Simulation summary

According to DFT (r2SCAN), orthorhombic OOsSc₃ (Cmcm) has a volume of the unit cell (Z = 4) of 320.4 Å³.

At the r²SCAN+U level, orthorhombic manganese orthotitanate (Mn₂TiO₄) (Fddd) shows a volume of the unit cell of 692.7 Å³, a number of atoms in the cell of 56 and a volume per atom of 12.37 Å³.

At the PET-OMat-S (machine-learned potential) level, La (I4/mmm) shows a volume of the unit cell of 74.74 Å³, a number of atoms in the cell of 2 and a volume per atom of 37.37 Å³.

At the DFT (r2SCAN) level, tetragonal Ag₂Pt₅V (I4/mmm) shows a volume of the unit cell (Z = 2) of 246.7 Å³ and a volume per atom of 15.42 Å³.

At the hybrid DFT (HSE06) level, Al15Ti8IrO40 (Pm) shows a volume of the unit cell of 654.1 Å³ and a number of formula units Z of 1.

According to DFT (r2SCAN), triclinic Al₂O₅Sr₂ (P1̄) has a volume of the unit cell of 527.8 Å³, a number of atoms in the cell of 36 and a volume per atom of 14.66 Å³.

According to DFT (r2SCAN), orthorhombic Cu₄Ge₄Tm₃ (Immm) has a volume of the unit cell of 371.1 Å³ and a number of formula units Z of 2.

According to r²SCAN+rVV10, orthorhombic Co₂SiZn (Cmmm) has a volume of the unit cell of 85.71 Å³ and a number of formula units Z of 2.

At the DFT-PBEsol level, hexagonal GeIr₃Pd₃Si₂ (P6̄) shows a volume of the unit cell of 128.4 Å³ and a number of formula units Z of 1.

At the DFT (r2SCAN) level, orthorhombic CuHfLiS₄Zn (P222) shows a volume of the unit cell of 162.8 Å³ and a number of atoms in the cell of 8.

At the DFT-PBEsol level, tetragonal BaCdPt (P4/nmm) shows a volume of the unit cell (6 atoms) of 156.6 Å³.

According to r²SCAN+rVV10, monoclinic Cs₄IrO₄ (C2/m) has a volume of the unit cell (18 atoms) of 430.0 Å³ and a volume per atom of 23.89 Å³.

According to PET-MAD-S 1.6 (machine-learned potential), tetragonal SSe₂Zn₃ (I4̄m2) has a volume of the unit cell (12 atoms) of 259.8 Å³.

According to PET-OMat-S (machine-learned potential), tetragonal AgLiSb₂Sn (P4̄m2) has a volume of the unit cell (5 atoms) of 142.2 Å³.

At the DFT-PBE level, rock-salt magnesium sulphide (Fm3̄m) shows a volume of the unit cell of 145.9 Å³, a number of formula units Z of 4 and a volume per atom of 18.23 Å³.

According to DFT-PBEsol, monoclinic HfO₈SiZr₂ (Pm) has a volume of the unit cell (12 atoms) of 137.0 Å³.

At the DFT (r2SCAN) level, Ti4CrN5 (I4/m) shows a volume of the unit cell of 188.7 Å³ and a number of atoms in the cell of 20.

At the DFT (LDA) level, BN (Fmm2) shows a volume of the unit cell of 70.69 Å³, a number of formula units Z of 4 and a volume per atom of 8.836 Å³.

According to DFT (r2SCAN), trigonal B₈Pb₂Sc₂Zr₃ (P3̄m1) has a volume of the unit cell (15 atoms) of 201.0 Å³.

According to DFT (r2SCAN), tetragonal Ga₂H₄LiSc₃ (P4/mmm) has a volume of the unit cell (Z = 1) of 121.8 Å³.

At the DFT-PBEsol level, rock-salt ScN (Fm-3m) shows a volume of the unit cell (8 atoms) of 89.46 Å³.

At the WC level, Zr4N (Pm-3m) shows a volume of the unit cell of 91.75 Å³ and a number of formula units Z of 1.

At the mBEEF level, trigonal C₈Hf₄MoSi₃ (P3m1) shows a volume of the unit cell of 211.7 Å³ and a number of formula units Z of 1.

According to DFT-PBEsol, tetragonal AgAlZr (I4mm) has a volume of the unit cell of 106.6 Å³ and a number of formula units Z of 2.